Simulation summary

## Li7I8 in C2/m
r²SCAN+D4 results
calculated density: 4.21 g/cm3
energy relative to the most stable decomposition products: 19 meV/atom

## amorphous Si75Al15Zr10 oxide
r²SCAN+rVV10 results
remark: a learned potential made the glass
mass density (ρ): 2.640 g/cm3
elastic modulus: 76.356 GPa
average cation CN: 4.156
avg. bond length: 1.691 Å
per-atom formation energy: -3.046 eV per atom

## NiScO2 in R-3m
r²SCAN+U results
calculated density: 4.40 g/cm3
energy relative to the most stable decomposition products: 298 meV/atom

## InMo3O6 in P21/m
r²SCAN+rVV10 results
calculated density: 5.88 g/cm3
atomisation energy per atom: 5.59 eV per atom
Fermi-level density of states: 0.185 per eV per atom

## MgZn4S5 in I-4
r²SCAN+rVV10 results
calculated density: 3.71 g/cm3
energy relative to the most stable decomposition products: 20 meV/atom
atomisation energy per atom: 3.49 eV per atom

## Tm11S14 in P-1
r2SCAN results
calculated density: 6.90 g/cm3
energy relative to the most stable decomposition products: -2 meV/atom
Fermi-level density of states: 0.29 per eV per atom

## TiZn in Cmmm
r2SCAN results
calculated density: 6.184 g/cm3
average nearest-neighbor distance ⟨dNN⟩: 2.703 Å
lattice parameter a: 4.413 Å
unit-cell edge length b: 4.414 Å
unit cell dimension c: 3.123 Å
average of the 12 shortest interatomic distances from the Zn site: 2.842 Å

## Sr4BiO7 in P21
r2SCAN results
calculated density: 5.75 g/cm3
energy relative to the most stable decomposition products: 49 meV/atom
atomisation energy per atom: 4.77 eV per atom

## Cs4HgGa12Sb6P4 in I-43m
HSE06 results
calculated density: 5.82 g/cm3
energy relative to the most stable decomposition products: 41 meV/atom

## NaAg3Th2O6 in C2/m
r2SCAN results
calculated density: 6.81 g/cm3
energy relative to the most stable decomposition products: 131 meV/atom
atomisation energy per atom: 5.47 eV per atom

## InGeTe3 in R-3
PBEsol results
calculated density: 6.13 g/cm3
energy relative to the most stable decomposition products: 10 meV/atom

## rock-salt scandium bismuthide in Fm-3m
r²SCAN+rVV10 results
calculated density: 7.88 g/cm3
energy relative to the most stable decomposition products: 6 meV/atom
atomisation energy per atom: 4.24 eV per atom
Fermi-level density of states: 0.16 per eV per atom